Computed values

tetragonal VAuAl (P4/nmm), (101) surface, Au-terminated, with V beneath / r²SCAN / azimuthally averaged tensile surface stress 1.0 N/m
Ti2MnIr2AgAl2 (P-4m2), 193Ir Mössbauer spectrum / r²SCAN / mean isomer shift δ with respect to metallic iridium 1.00 mm/s
YCo2AsN (Cmcm), (100) surface, ending in YCo2AsN over YCo2AsN / r²SCAN / vertical relaxation of surface cobalt (negative towards the centre of the slab) -0.06 Å / vertical relaxation of surface arsenic (negative towards the centre of the slab) 0.29 Å / vertical relaxation of surface yttrium (negative towards the centre of the slab) -0.34 Å / vertical relaxation of surface nitrogen (negative towards the centre of the slab) -0.12 Å
rhombohedral HgFeO3 (R-3c) / r²SCAN / mass per unit volume 9.26 g/cm3 / energy above the convex hull of competing phases 113 meV/atom / atomisation energy per atom 3.63 eV per atom / DOS(E_F) 0.06 per eV per atom
LaPtSbO6 (P312) / r²SCAN / min. optical phonon freq. at Γ (imag. as negative) 119.2 cm⁻¹ / ε_∞ (isotropic average) 4.526 / zero-frequency electronic refractive index (directional average) 2.127 / birefringence (n_e − n_o) -0.211
rhombohedral Y3ScO6 (R-3), H interstitial defect / r2SCAN with HSE06 band edges (remark: further charges may be stable) / (-/+) level relative to the valence band maximum 3.69 eV / (-/+) level's depth below the conduction band minimum 2.53 eV
orthorhombic ZrPdSi (Pnma), (001) surface, Pd-terminated, with Si beneath / r²SCAN / vertical relaxation of surface palladium (negative towards the centre of the slab) -0.21 Å
triclinic Pd2O(SO4) (P-1) / r2SCAN+rVV10 / atomic volume 14.2 Å3/atom
hexagonal CdS (P6_3mc) / r2SCAN+rVV10 / m_n* parallel to the (001) plane 0.17 m_e / effective electron mass in the c direction 0.16 m_e [observed: CdS (wurtzite, P63mc): electron mass 0.205 m_e (in the basal plane), electron mass 0.205 m_e (along c)]
Cu3NbTe3Se (R3m) / r2SCAN and r2SCAN+rVV10 / static dielectric constant 9.2
orthorhombic Hf2B3 (Cmcm) / r²SCAN (remark: doubtful: two programs disagree under PBEsol) / k at 589 nm 2.359 / k at 193 nm 1.986
orthorhombic ordered Sc0.8In0.2N (Immm) / PBEsol / atomic volume 11.5 Å3/atom